Crystal; Space group; Functional; Hole polaron binding energy (Fröhlich model) [meV]; Fröhlich polaron binding energy Ep (electron) [meV]
ordered Cd0.75Zn0.25S; P-43m, no. 215; DFT-r2SCAN; 48; 21
SnSe2O6; P21/c, no. 14; DFT-r2SCAN; 330; 159